First-principles data

Co3Ga2MnV2 [Pn-3m]
functional: DFT (r2SCAN)
total magnetic moment per formula unit: 2.0 μB

Cl8Na2PbRe [P2/m]
functional: r2SCAN+rVV10
total spin moment: 0.00 μB/formula unit

BW4Y [Cmcm]
functional: DFT (r2SCAN)
net moment: 0.00 μB/formula unit

Fe2IrPb4RuSr2 [C222]
functional: hybrid DFT (HSE06)
remark: another spin order may be lower
magnetic moment: 6.99 μB per formula unit

clinopyroxene CaGe2NiO6
functional: r2SCAN+U
net moment: 0.00 μB/formula unit

Cu2Ga2S3Te [C2]
functional: DFT (r2SCAN)
total spin moment per formula unit: 0.00 μB

alpha-calcium nitride
functional: DFT (r2SCAN)
magnetic moment per formula unit: 0.00 μB

Ga3PdSr [Cmcm]
functional: DFT (r2SCAN)
total spin moment: 0.00 μB/formula unit